formula	space group	method	result
Cr1 F6 Mo1 Rb1	C2/c	r²SCAN+U	energy above the ground-state hull 91 meV per atom; density ρ 3.51 g/cm^3
ordered Cs0.5K0.5EuBi	P4mm	r²SCAN+rVV10	energy above the ground-state hull 43 meV per atom; E_coh 2.75 eV per atom; density ρ 5.48 g/cm^3; heat of formation with spin-orbit effects included -0.804 eV per atom
Ca2 La1 Na1 S4	P2/m	r2SCAN	energy above the ground-state hull 23 meV per atom; E_coh 4.90 eV per atom; density ρ 3.19 g/cm^3
Ac3 K3 S8 Zr1	R-3m	r²SCAN+rVV10	energy above the ground-state hull 53 meV per atom; E_coh 5.08 eV per atom; density ρ 4.10 g/cm^3; heat of formation with spin-orbit effects included -2.091 eV per atom